We ran DFT (r2SCAN) on GaGeIr2O8 [#71] and found that its cell volume V is 245.0 Å³ and its number of atoms in the cell is 24.
When Pt6TiZn [#123] is calculated with DFT (PBEsol), the cell volume V (8 atoms) is 117.3 Å³.